hybrid DFT (HSE06) predicts that trigonal Ca3N2 (P-3m1, No. 164) has an assured DOS mass m_d* for holes from HSE06 of 5.22 mₑ.